Calculated properties

HSE06 gives Ag2Te4O11 (space group P-1, no. 2) a unit cell volume (Z = 2) of 453.9 Å³.

TM predicts that Cu2Ru3Ba (space group P6/mmm, no. 191) has a unit cell volume (6 atoms) of 101.8 Å³ and a volume per atom of 16.96 Å³.

r2SCAN predicts that Mg2GeO4 (space group Fd-3m, no. 227) has a unit cell volume of 561.1 Å³ and a number of atoms in the cell of 56.

r2SCAN+rVV10 gives VMoP2Br2 (space group P-6m2, no. 187) a unit cell volume of 129.0 Å³ and a number of atoms in the cell of 6.

r2SCAN predicts that Co16WNb7 (space group P-43m, no. 215) has a unit cell volume of 295.5 Å³ and a number of atoms in the cell of 24.

r2SCAN+U gives Cr2RhPuO8 (space group Cmmm) a unit cell volume of 263.0 Å³ and a number of formula units Z of 2.

r2SCAN+SOC predicts that Pd2PtGe2 (space group Cmc21) has a unit cell volume (20 atoms) of 317.0 Å³.

PBEsol gives Zn2Pb6TeSSe6 (space group I4mm, no. 107) a unit cell volume of 849.3 Å³, a number of formula units Z of 2 and a volume per atom of 26.54 Å³.

r2SCAN+D3(BJ) gives SnZrSe4 (space group P2/m, no. 10) a unit cell volume of 156.4 Å³ and a number of formula units Z of 1.

PET-OMat-S (machine-learned potential) gives CuAlTe2 (space group I-42d) a unit cell volume (16 atoms) of 447.6 Å³ and a volume per atom of 27.98 Å³.

PBEsol predicts that MgC4O4 (space group I4_1/amd, no. 141) has a unit cell volume of 408.3 Å³ and a number of formula units Z of 4.

r2SCAN predicts that RuMnCaSi2 (space group I-4m2, no. 119) has a unit cell volume of 167.2 Å³ and a number of atoms in the cell of 10.

SCAN predicts that Ga2AlIn3P6 (space group P31m, no. 157) has a unit cell volume of 274.1 Å³ and a number of formula units Z of 1.

rev-vdW-DF2 predicts that TiCl2I2 (space group Cmmm) has a unit cell volume (Z = 2) of 294.7 Å³ and a volume per atom of 29.47 Å³.

r2SCAN predicts that BiCaCsBr6 (space group P-31c, no. 163) has a unit cell volume of 779.4 Å³ and a number of atoms in the cell of 18.

PBEsol predicts that Zr2SrBaO6 (space group Amm2, no. 38) has a unit cell volume of 287.8 Å³ and a number of atoms in the cell of 20.